DFT results

Calculations on HgFeF6 (P-1) with HSE06 hybrid DFT yield a sizes of the largest moments within atomic spheres (Fe) of 3.29 μB.
Calculations on C16H13BN2 (P21) with r²SCAN+rVV10 yield an electrons per atom (filled shells, C 2p) of 2.8, a band centre from the valence band top (filled shells, C 2p) of -5.60 eV, an electrons per atom (filled shells, H 1s) of 0.7, a band centre from the valence band top (filled shells, H 1s) of -6.91 eV, an electrons per atom (filled shells, B 2p) of 1.6 and a band centre from the valence band top (filled shells, B 2p) of -5.78 eV.